Simulation summary

HSE06 + SOC run on orthorhombic zirconium arsenide (ZrAs₂) [Pnma, No. 62] finished: intrinsic carrier concentration at 300 K = 3.1e+20 cm⁻³, intrinsic carrier concentration at 600 K = 3.4e+20 cm⁻³, intrinsic carrier concentration at 900 K = 4e+20 cm⁻³
r2SCAN meta-GGA run on triclinic barium copper fluoride (Ba₂Cu₂F₇) [P1̄, No. 2] finished: B/G = 2.91, longitudinal acoustic velocity = 3.53 km s⁻¹, transverse wave speed c_T = 1.71 km s⁻¹, mean sound speed = 1.92 km s⁻¹, Debye temperature (Θ_D) = 223 K, κ_L,min = 0.58 W/m·K
GGA-PBEsol run on 2H-CuCoO₂ finished: ρ = 6.65 g/cm3, E_compound − E_competing phases = -25 meV atom⁻¹
r2SCAN meta-GGA run on Ir2TiSn [I4/mmm] finished: R at λ = 450 nm = 56 %, R at λ = 550 nm = 52 %, R at λ = 633 nm = 51 %, R at λ = 650 nm = 51 %
r2SCAN+rVV10 with HSE06 band edges run on Pnma Sb2Se3(101) on P4/nmm PbClF(001) finished: valence band offset ΔE_v (positive if lower in PbClF) = 1.98 eV
r2SCAN+rVV10 with HSE06 band edges run on hexagonal CaTa₄O₁₁(112̄0) on top of cubic SiGe(110) finished: valence band offset ΔE_v (positive if lower in SiGe) = -3.73 eV, conduction band offset ΔE_c (positive if lower in SiGe) = 0.21 eV
r2SCAN meta-GGA run on Ga2BiSb2 [Cmc21] (remark: without spin-orbit coupling) finished: calculated energy gap = 0.34 eV
r2SCAN meta-GGA run on Ca2Pt4InSn3 [P-4m2], 119Sn Mössbauer spectrum finished: average Mössbauer isomer shift (IS) referenced to CaSnO₃ or SnO₂ = 1.62 mm/s
HSE06 + SOC run on tetragonal sodium palladium hydride (Na₂PdH₂) [I4/mmm, No. 139] finished: σ/τ at zero doping and T = 300 K = 43 ×10¹⁸ per Ω m s, σ/τ at zero doping and T = 600 K = 46 ×10¹⁸ per Ω m s, σ/τ at zero doping and T = 900 K = 51 ×10¹⁸ per Ω m s
r2SCAN meta-GGA run on monoclinic intermetallic NiRh₅In₆ [P2/m, No. 10] finished: Ni 3d partial density of states at the Fermi level per eV per Ni atom = 0.54, Rh 4d partial density of states at the Fermi level per eV per Rh atom = 0.43, In 5s partial density of states at the Fermi level per eV per In atom = 0.020, In 5p partial density of states at the Fermi level per eV per In atom = 0.19
r2SCAN meta-GGA run on Ba4Si23 [Pm-3n] finished: C11 = 148 GPa, C12 = 48.0 GPa, C44 = 39.6 GPa
r2SCAN+U run on Mn2ZrF8 [I-4] finished: critical temperature for antiferromagnetic order = 10 K, mean-field critical temperature = 18 K, Weiss temperature = -21 K, total magnon bandwidth W_mag = 2.0 meV, maximum spin-wave velocity = 0.64 km s⁻¹, smallest spin wave velocity = 0.33 km s⁻¹
r2SCAN meta-GGA run on orthorhombic strontium silver silicide (Sr₂AgSi₃) [Fmmm, No. 69] finished: bare conduction-electron plasma energy E_p = 1.55 eV, lowest principal unscreened plasma frequency = 1.23 eV, lowest plasmon frequency = 12.73 eV, solar-weighted absorptance of an optically thick sample = 60 %, daylight transmission at 10 nm thickness = 31 %, hyperbolic bandwidth = 0.00 eV
PBEsol+DMFT at 600 K with a fixed double counting run on V5Se8 [C2/m] finished: DMFT magnetic-ion character of the band-edge states (lesser of the two edge values, 0 if there is no gap or a broad band defines it) = 0.00 %
r2SCAN meta-GGA run on monoclinic strontium lead oxide (SrPb₄O₅) [C2/m, No. 12] finished: calculated energy gap = 0.83 eV
HSE06 hybrid DFT run on orthorhombic scandium sulfide (Sc₂S₃) [Fddd, No. 70], (001) in-plane biaxial strain of +2.4% finished: calculated energy gap = 2.00 eV [measured: unstrained Sc2S3 (Fddd): band gap 2.8 eV]